Within DFT-PBEsol, Rb3ClBr2 in P-3m1 is found to have an energy of formation of -1.90 eV per atom.
MgPd14Sn in P4/mmm was studied in DFT-r2SCAN, where its energy of formation equals -0.26 eV per atom.
Nb2MoWS10 in P-4m2 was studied in mBEEF (remark: doubtful: it includes the strain energy of another functional's geometry), where its energy of formation equals -0.45 eV per atom.
Within DFT-r2SCAN, Mn3Os2Si in Immm (non-spin-polarized) is found to have an energy of formation of 0.18 eV per atom.
NaNi2RuO6 in R3 was studied in r2SCAN+U, where its energy of formation equals -1.16 eV per atom.
Within MACE-MPA-0 (machine-learned potential), Pd2AuGaSn in P3m1 is found to have an energy of formation of -0.35 eV per atom.
Within DFT-r2SCAN, Ca3Pd2Cu7 in R-3m is found to have an energy of formation of -0.24 eV per atom.
Within SG4, La2Cu2GeGa in P-6m2 is found to have an energy of formation of -0.55 eV per atom.